Compound  Space group  Case  Theory  Lattice thermal conductivity along the c axis at 300 K (BTE, r2SCAN) [W/(m·K)]
YSF  P6̄m2  temperature: 300, grain: 20  r²SCAN  7.64
Zr3N4  Fd-3m  temperature: 300  r²SCAN  9.09
TlBiS4  Ibca  temperature: 300  r2SCAN+rVV10  0.55
Mg3ZnS4  P-43m  -  r²SCAN  17.73
CuZnAuSiTe4  I-4  temperature: 300  r2SCAN+rVV10  1.29
Be2Al2O5  Cm  temperature: 300  r²SCAN  17.13